r2SCAN+rVV10 with HSE06 band edges run on germanium disulfide [P42/nmc, no. 137], missing germanium atom finished: unpaired electrons (charge +1) = 1, unpaired electrons (charge 0) = 0.00, unpaired electrons (charge -1) = 1, unpaired electrons (charge -2) = 0.00
r2SCAN+rVV10 run on AgHgSI [P212121, no. 19] finished: field gradient Vzz (I) = -14.7 ×10²¹ V/m², field gradient's asymmetry (I) = 0.12, quadrupole coupling size (I) = 244 MHz, highest NQR line (I) = 73.1 MHz
DFT-LDA run on Pb5Hg2Se2Te5 [R3m, no. 160] (remark: doubtful: the gap is so narrow that the bands may be crossed or inverted) finished: computed band gap = 0.11 eV
r2SCAN meta-GGA run on Ni4Rh [I4/m, no. 87] finished: largest atomic moment = 0.88 μB, magnetisation = 0.82 T, size of the spin polarisation at Fermi level = 74 %, lead of parallel spins over the best other order = 88 meV per magnetic atom
r2SCAN meta-GGA run on Ca3Au9Si2 [Pnnm, no. 58] finished: computed band gap = 0.00 eV
r2SCAN+U run on CsTiF4 [P4/nmm, no. 129] finished: density = 4.12 g/cm³
r2SCAN+rVV10 run on MgZnSe2 [Pmn21, no. 31], for T = 300 K finished: lattice thermal conductivity (a) = 14 W/(m K), lattice thermal conductivity (b) = 11 W/(m K), lattice thermal conductivity (c) = 12 W/(m K)
HSE06+SOC run on Al2SiSe [I-42d], electrons finished: Seebeck coefficient at 600 K (doping 1e+18 per cm³) = -547 μV/K, Seebeck coefficient at 600 K (doping 1e+19 per cm³) = -351 μV/K, Seebeck coefficient at 600 K (doping 1e+20 per cm³) = -175 μV/K, Seebeck coefficient at 600 K (doping 1e+21 per cm³) = -57 μV/K
r2SCAN shifted to the HSE06 gap run on SrNdCuS3 [Pnma] (remark: 4f levels left out) finished: computed onset above band gap = 0.51 eV, onset of direct absorption at 10 per μm = 3.77 eV, direct absorption at 589 nm = 0.00 per μm, efficiency of an ideal solar cell 0.5 μm thick by direct absorption = 8.8 %
r2SCAN+rVV10 run on Na2MgUSe4 [P2/m] finished: cohesive energy = 4.11 eV/atom, density = 5.33 g/cm³
r2SCAN+rVV10 run on Ti2TaS6 [C2/m, no. 12] finished: states at Fermi level with spin-orbit coupling = 0.36 per eV per atom, cohesive energy with spin-orbit coupling = 5.41 eV/atom
r2SCAN meta-GGA run on Rh3Ir5 [Pmm2, no. 25] finished: shear modulus = 210 GPa, Young's modulus = 524 GPa, Poisson ratio = 0.24, density = 18.8 g/cm³, hydrostatic bulk modulus = 342 GPa, universal anisotropy index = 0.20
r2SCAN meta-GGA run on AlB2PAs2 [Imm2, no. 44], uniaxial strain ∥ [010]: +2% finished: energy relative to the unstrained cell = 4.368 meV/atom, uniaxial stress, positive in tension = 4.433 GPa
r2SCAN meta-GGA run on Sc9In3O2 [P-3m1, no. 164] finished: magnetic moment = 0.27 μB/atom
r2SCAN+rVV10 run on C13H15BrO3 [P21, no. 4] finished: bulk modulus = 11 GPa
r2SCAN meta-GGA run on Cu2Cr3HfSe8 [R-3m] finished: nearest neighbours (Cu–Se) = 2.37 Å, nearest neighbours (Cr–Se) = 2.55 Å, nearest neighbours (Hf–Se) = 2.65 Å